| Compound | Space group | Case | Functional | Remark | Result |
|---|---|---|---|---|---|
| hexagonal Ni3La2Ge | No. 187 | - | DFT (r2SCAN) | - | second-order elastic constant C11 145 GPa; second-order elastic constant C12 92.6 GPa; second-order elastic constant C13 59.8 GPa; second-order elastic constant C33 124 GPa; second-order elastic constant C44 28.5 GPa |
| LiSrPuTe3 | P21/m | - | r2SCAN+rVV10 | - | E_above_hull 41 meV per atom; cohesive energy per atom 3.99 eV/atom; theoretical density 6.12 g/cm³; spin-orbit-corrected formation energy per atom -1.502 eV/atom |
| CaLiZrIn | F-43m | - | SevenNet-l3i5 (machine-learned potential) | - | volume per atom 24.3 Å^3/atom |
| monoclinic In2Sr3Ge4 | No. 12 | - | DFT (r2SCAN) | - | V_zz at the In nucleus 9.72 ×10²¹ V/m²; EFG asymmetry parameter η at the In site 0.63; In quadrupolar coupling constant C_Q (absolute value) 181 MHz; highest In NQR frequency 29.2 MHz |
| monoclinic MoVSr4O8 | No. 12 | - | hybrid DFT (HSE06) | - | ion-clamped dielectric constant 5.22; refractive index 2.28; birefringence Δn 0.473; electronic zero-frequency reflectivity R(0) 0.153; electronic polarisability 26.9 Å³ per formula unit |
| triclinic CoMgGe2O6 | No. 2 | - | hybrid DFT (HSE06) | - | calculated smallest direct gap 3.34 eV |
| β-ZnNi | No. 221 | - | DFT (r2SCAN) | - | average net Bader charge per Ni atom -0.23 e; average net Bader charge per Zn atom 0.23 e |
| Os3O8 | Cmmm | gap: HSE06, wavelength: 365, period: 100, width: 30, height: 150 | Meep, on r2SCAN | - | wire-grid polarisation extinction ratio for 365 nm light 12.6 dB; transmission of the wire grid at 365 nm 66 % |
| orthorhombic Ag2BaTeSe4 | No. 23 | - | r2SCAN+rVV10 | - | NN Ag–Se separation 2.57 angstrom; NN Te–Se separation 2.70 angstrom; NN Ba–Se separation 3.40 angstrom |
| monoclinic Cu2Pd2Fe | No. 12 | - | DFT (r2SCAN) | - | g(E_F) 0.42 per eV per atom |
| cubic PtFeTiLi | No. 216 | - | r2SCAN+rVV10 | doubtful | net magnetization 0.30 μB/atom |
| orthorhombic MgAgSr2 | No. 38 | at the lattice parameters of Sr2AgZn | DFT (r2SCAN) | - | resistivity ρ at 300 K 25.6 μΩ cm |
| monoclinic titanium trisulfide (001) grown on orthorhombic zinc orthostannate (010) [spinel (110)] | - | - | r2SCAN+rVV10 | - | ideal work of separation (W_sep) 0.455 J/m2; minimum distance across the interface d_min 2.88 angstrom; interfacial dipole shift -0.780 eV |
| cubic yttrium phosphide (100) on rhombohedral molybdenum disulfide (0001) | - | - | r2SCAN+rVV10 with HSE06 band edges | this method failed a lab check: a barrier's change between two metals on one substrate | n-type Schottky barrier height 0.30 eV; p-type Schottky barrier height 1.11 eV |
| K3(CO3)F | R-3c | Cl on O's site | r2SCAN with HSE06 band edges | - | zero-phonon line energy E_ZPL for capture of an electron by the defect with charge +1 3.18 eV; classical energy barrier to non-radiative electron capture by the defect in charge state +1 0.01 eV |
| KFeAs | P4/nmm | - | r2SCAN+rVV10 | - | E_form -0.37 eV/atom |